DFT results

compound & space group & method & result \\
\hline
AuPdPtTa & #119 & LDA & unit cell volume (8 atoms) 123.0 Å³ \\
MgO$_3$Si & #12 & PET-OMat-S+D3(BJ) (machine-learned potential) & cell volume 183.9 Å³; number of formula units Z 4; volume per atom 9.197 Å³ \\
TiCoAs & Pnma & r2SCAN+rVV10 & cell volume V 158.1 Å³; number of formula units Z 4; volume per atom 13.18 Å³ \\
MoN$_4$Sc$_3$ & #13 & HSE06 & conventional cell volume 173.4 Å³; number of atoms in the cell 16 \\
Cu$_5$MgO$_6$ & #8 & MACE-MPA-0 (machine-learned potential) & unit cell volume 281.2 Å³; number of atoms in the cell 24 \\
cubic perovskite CaO$_3$Ti & - & r²SCAN & unit cell volume 57.40 Å³; number of atoms in the cell 5; volume per atom 11.48 Å³ \\
O$_8$Si$_3$Sn & #12 & PET-OMat-S (machine-learned potential) & cell volume 217.5 Å³; number of formula units Z 2 \\
Rh7Ni5 & Pmm2 & SevenNet-l3i5 (machine-learned potential) & unit cell volume (Z = 1) 157.2 Å³ \\
MgSe$_3$Si & #148 & HSE06 & cell volume V (hexagonal axes) 632.3 Å³; number of formula units Z 6; volume per atom 21.08 Å³ \\
ordered ZnSe$_{0.25}$Te$_{0.75}$ & #25 & PBEsol & volume of the conventional unit cell (8 atoms) 211.6 Å³ \\
SrCuNi2F8 & Cmmm & r²SCAN & unit-cell volume (24 atoms) 314.6 Å³ \\
AgCaF$_6$ & #12 & r²SCAN & volume of the conventional unit cell (Z = 2) 207.2 Å³ \\
FLiRb$_2$Te & #123 & PBEsol & volume of the unit cell 140.2 Å³; number of atoms in the cell 5 \\
PbS$_2$ & #136 & PET-OMat-S (machine-learned potential) & unit-cell volume 165.4 Å³; number of atoms in the cell 6 \\
Mg$_2$N$_5$Zr$_3$ & #12 & r2SCAN+rVV10 & unit cell volume 229.6 Å³; number of atoms in the cell 20 \\
In$_2$MgS$_4$ & #121 & r²SCAN & conventional cell volume (14 atoms) 356.0 Å³ \\